Calculated properties

1. Cd<sub>2</sub>Zn<sub>2</sub>SeS<sub>3</sub> (space group C2): DFT (LDA) lowest zone-center optical phonon frequency (negative if imaginary) 59.75 cm^-1
2. Ag<sub>2</sub>O<sub>3</sub> (silver(III) oxide) (space group Fdd2), -3% equibiaxial strain in (100): DFT-PBEsol lowest zone-center optical phonon frequency (negative if imaginary) 105.0 cm^-1
3. W<sub>3</sub>Al<sub>4</sub> (space group I4/mmm), in the unit cell of W<sub>3</sub>Si<sub>4</sub>: SevenNet-0 (machine-learned potential) lowest zone-center optical phonon frequency (negative if imaginary) 57.12 cm^-1
4. RbNbO<sub>3</sub> (rubidium niobate) (space group R3m), in the unit cell of KNbO<sub>3</sub>: DFT-PBEsol lowest zone-center optical phonon frequency (negative if imaginary) 166.0 cm^-1
5. Zr<sub>2</sub>Ti<sub>2</sub>GeSi (space group P4mm), +2% equibiaxial strain in (001): DFT-r2SCAN lowest zone-center optical phonon frequency (negative if imaginary) 125.5 cm^-1
6. HfSeTe (space group P3m1), at 3 GPa: rVV10 lowest zone-center optical phonon frequency (negative if imaginary) 24.21 cm^-1
7. Ga<sub>2</sub>Al<sub>2</sub>N<sub>3</sub>Sb (space group Cmm2): DFT-r2SCAN lowest zone-center optical phonon frequency (negative if imaginary) 101.1 cm^-1
8. NbCu2 (space group I4/mmm): DFT-PBEsol lowest zone-center optical phonon frequency (negative if imaginary) 159.4 cm^-1
9. Ga<sub>2</sub>AlB<sub>2</sub>N<sub>5</sub> (space group Cm): DFT-r2SCAN lowest zone-center optical phonon frequency (negative if imaginary) 163.8 cm^-1
10. CoSb2-type iridium pernitride, uniaxial strain ∥ [100]: +1.5%: DFT-r2SCAN lowest zone-center optical phonon frequency (negative if imaginary) 173.6 cm^-1
11. AgNi<sub>2</sub>AlO<sub>4</sub> (space group I-42m), (110) plane strained biaxially by +2.4%, remaining dimensions unchanged: DFT-PBEsol lowest zone-center optical phonon frequency (negative if imaginary) 61.04 cm^-1
12. In<sub>2</sub>Ga<sub>3</sub>P<sub>2</sub>Bi<sub>3</sub> (space group R3m): DFT-PBEsol lowest zone-center optical phonon frequency (negative if imaginary) 20.15 cm^-1
13. CdZn3Se4 (space group R3m): DFT-r2SCAN lowest zone-center optical phonon frequency (negative if imaginary) 33.62 cm^-1
14. Sc4ZrRh5 (space group P4/mmm): PET-OMat-S (machine-learned potential) lowest zone-center optical phonon frequency (negative if imaginary) 52.00 cm^-1
15. InAl<sub>6</sub>P<sub>7</sub> (space group R3m): DFT-PBEsol lowest zone-center optical phonon frequency (negative if imaginary) 43.29 cm^-1, average ε<sub>∞</sub> 8.612, directionally averaged long-wavelength refractive index 2.935
16. TaB (tantalum monoboride) (space group Cmcm), under uniaxial strain of +1.5% in the [001] direction, other dimensions fixed: DFT-r2SCAN lowest zone-center optical phonon frequency (negative if imaginary) 166.8 cm^-1
17. CaAg<sub>2</sub>Ga<sub>3</sub> (space group P6/mmm): DFT-PBEsol (remark: doubtful) lowest zone-center optical phonon frequency (negative if imaginary) 23.72 cm^-1
18. eta-Ti3N2 (space group R-3m), at 5 GPa: DFT-HSE06 lowest zone-center optical phonon frequency (negative if imaginary) 170.7 cm^-1
19. L12 FePt<sub>3</sub> (space group Pm-3m), (001) plane strained biaxially by +1.6%, remaining dimensions unchanged: DFT-HSE06 (remark: not the ground state) lowest zone-center optical phonon frequency (negative if imaginary) 103.7 cm^-1
20. hexagonal germanium selenide: r²SCAN+rVV10 lowest zone-center optical phonon frequency (negative if imaginary) 20.25 cm^-1
21. InSb<sub>3</sub>SeTe<sub>5</sub> (space group Pm): r²SCAN+D3(BJ) lowest zone-center optical phonon frequency (negative if imaginary) 40.38 cm^-1
22. Cs3Rb2LiSb2 (space group R-3m): DFT-PBEsol lowest zone-center optical phonon frequency (negative if imaginary) 30.13 cm^-1
23. GeSe2 (space group P63mc): r²SCAN+rVV10 lowest zone-center optical phonon frequency (negative if imaginary) 24.04 cm^-1
24. TaNbPt<sub>3</sub> (space group Cmcm): PET-OMAD-S (machine-learned potential) lowest zone-center optical phonon frequency (negative if imaginary) 67.20 cm^-1
25. MgWS4 (space group P2/c): DFT (LDA) lowest zone-center optical phonon frequency (negative if imaginary) 48.29 cm^-1
26. BSi<sub>2</sub>P (space group I-42d), at a pressure of 8 GPa: DFT-PBEsol lowest zone-center optical phonon frequency (negative if imaginary) 182.6 cm^-1, direction-averaged lattice contribution to the thermal conductivity at 300 K 156.9 W/m·K, κ<sub>ph</sub>(300 K) perpendicular to the c axis 157.8 W/m·K, lattice thermal conductivity parallel to c (300 K) 155.0 W/m·K, isotropic average of the lattice thermal conductivity tensor at 300 K in the absence of isotopic disorder 170.0 W/m·K
27. Ga<sub>2</sub>Te<sub>5</sub> (digallium pentatelluride) (space group I4/m): DFT-r2SCAN lowest zone-center optical phonon frequency (negative if imaginary) 64.58 cm^-1, direction-averaged lattice contribution to the thermal conductivity at 300 K 2.776 W/m·K, lattice thermal conductivity parallel to c (300 K) 3.990 W/m·K, isotropic average of the lattice thermal conductivity tensor at 300 K in the absence of isotopic disorder 2.822 W/m·K
28. wurtzite CdSe (space group P63mc), +2% biaxial strain in the (10-10) plane: PBEsol+D3 lowest zone-center optical phonon frequency (negative if imaginary) 30.85 cm^-1
29. PSeCl (space group P21/m): DFT (LDA) lowest zone-center optical phonon frequency (negative if imaginary) 83.82 cm^-1
30. RbLiZnSe<sub>2</sub> (space group I-4m2): DFT-PBEsol lowest zone-center optical phonon frequency (negative if imaginary) 63.03 cm^-1, average ε<sub>∞</sub> 5.271, direction-averaged lattice contribution to the thermal conductivity at 300 K 2.035 W/m·K, κ<sub>ph</sub>(300 K) perpendicular to the c axis 2.552 W/m·K, lattice thermal conductivity parallel to c (300 K) 1.001 W/m·K, isotropic average of the lattice thermal conductivity tensor at 300 K in the absence of isotopic disorder 2.084 W/m·K
31. Li<sub>7</sub>TaO<sub>6</sub> (space group R3), -1.2% equibiaxial strain in (0001): DFT-r2SCAN lowest zone-center optical phonon frequency (negative if imaginary) 196.2 cm^-1, average ε<sub>∞</sub> 3.243, directionally averaged long-wavelength refractive index 1.801, birefringence (n<sub>e</sub> − n<sub>o</sub>) 0.050
32. Ca<sub>2</sub>AlGaNb<sub>2</sub>O<sub>10</sub> (space group C2): DFT-PBEsol lowest zone-center optical phonon frequency (negative if imaginary) -58.67 cm^-1, average ε<sub>∞</sub> 4.439, directionally averaged long-wavelength refractive index 2.107